DFT results

Task: estimate the DFT (r2SCAN) result for AgZrSnS4 (Imma).
Answer: field gradient Vzz (Sn) -1.76 ×10²¹ V/m² and field gradient's asymmetry (Sn) 0.48

Task: estimate the DFT (r2SCAN) result for In3AlN4 (R3m).
Answer: energy of formation -0.37 eV/atom

Task: estimate the r2SCAN+rVV10 result for Ag2Hg2I3 (C2/m).
Answer: states at the Fermi level 0.12 per eV per atom

Task: estimate the DFT (r2SCAN) result for Ta5Nb6Pd (Immm).
Answer: states at the Fermi level 0.97 per eV per atom

Task: estimate the hybrid DFT (HSE06) result for Zn8Pb (I4/mmm).
Answer: theoretical band gap 0.00 eV

Q: What does DFT (r2SCAN) give for Ba2Ru2Si2C (C2/m)?
A: The permittivity at 633 nm (ε1) is 4.6 and the permittivity at 633 nm (ε2) is 12.

Task: estimate the r2SCAN+rVV10 result for MnSbSe4 (P2/m) (at 300 K) (remark: metallic, and in good metals electrons carry most of the heat; the lattice part leaves out scattering by electrons, so may be too high).
Answer: lattice thermal conductivity (a) 1.2 W/(m K), lattice thermal conductivity (b) 9.6 W/(m K) and lattice thermal conductivity (c) 8.2 W/(m K)

Task: estimate the DFT (r2SCAN) result for the (11-1) surface of Cu4Ti3O8 (P2/m).
Answer: surface energy 0.66 J/m2